1. trigonal LaYGa$_2$Si$_2$ in P$\bar{3}$m1, #164: PBEsol bulk resistivity × MFP, basal plane 30.03 10⁻¹⁶ Ω m², ρ$_{0λ}$ along c 45.40 10⁻¹⁶ Ω m², Poisson's ratio from the Hill-averaged bulk and shear moduli 0.216, speed of sound (longitudinal, polycrystalline) 5.277 km/s, aggregate shear-wave velocity V$_S$ 3.176 km/s, Debye temperature derived from elastic moduli 382.5 K
2. hexagonal Pd$_2$Si$_3$ in P6$_3$/mmc, #194: r2SCAN Pd 4d PDOS at E$_F$ (states/eV/Pd atom) 0.15, Si 3p PDOS at E$_F$ (states/eV/Si atom) 0.23
3. triclinic C$_{12}$H$_{28}$Cl$_2$CuN$_4$O$_{10}$ in P$\bar{1}$, #2: r2SCAN+rVV10 C 2p orbital occupancy per atom 2.8, VBM-referenced center of mass of the occupied C 2p partial DOS -5.33 eV, O 2p orbital occupancy per atom 4.7, VBM-referenced center of mass of the occupied O 2p partial DOS -4.42 eV, Cl 3p orbital occupancy per atom 1.4, VBM-referenced center of mass of the occupied Cl 3p partial DOS -9.05 eV
4. γ-KNO$_3$: r2SCAN electron–LO-phonon coupling constant α$_e$ 8.89, Fröhlich polaron coupling constant for holes 10.3, mean longitudinal optical phonon energy 35 meV